Computed values

[DFT (r2SCAN)] Tl2TiW3O12 (#166): average partial charge on thallium by Bader partitioning = 0.88 e, average partial charge on titanium by Bader partitioning = 2.40 e, average partial charge on tungsten by Bader partitioning = 3.19 e, average partial charge on oxygen by Bader partitioning = -1.14 e
[DFT (r2SCAN)] Nb5N6 (P63/mcm): average partial charge on niobium by Bader partitioning = 1.94 e, average partial charge on nitrogen by Bader partitioning = -1.62 e
[DFT (r2SCAN)] Ba7Nb3O15 (P1): average partial charge on barium by Bader partitioning = 1.58 e, average partial charge on niobium by Bader partitioning = 2.77 e, average partial charge on oxygen by Bader partitioning = -1.29 e
[DFT (r2SCAN)] NiSiAsP2 (#8): average partial charge on nickel by Bader partitioning = 0.04 e, average partial charge on silicon by Bader partitioning = 1.28 e, average partial charge on arsenic by Bader partitioning = -0.26 e, average partial charge on phosphorus by Bader partitioning = -0.53 e